DFT results

| formula | space group | case | functional | misfit strain for the best simple lattice match to GaN(0001) [%] | strain ε of the best symmetry-retaining coincidence lattice with GaN(0001) [%] | in-plane strain for the best simple symmetry-conserving match to (0001)-oriented GaN [%] | area of the smallest interface cell matching the GaN(0001) substrate to within 2% [Å²] |
|---|---|---|---|---|---|---|---|
| Li<sub>2</sub>Ca<sub>6</sub>Sc<sub>4</sub>O<sub>11</sub> | R-3m, rhombohedral | substrate: GaN(0001) | r2SCAN meta-GGA | 2.3 | 2.3 | 2.3 | 114 |